Simulation summary

## Ca₂Rh₁₂Sb₇ (P-6)
r2SCAN results
hyperbolic bandwidth: 0.00 eV
C*ab: 5
L* value: 78
a*: -1
yellowness (b*): 5
lowest of the three principal plasma energies: 1.65 eV

## Hf₃ZrO (Cm)
r2SCAN results
hyperbolic bandwidth: 0.00 eV
C*ab: 1
L* value: 78
a*: -1
yellowness (b*): -1
lowest of the three principal plasma energies: 1.86 eV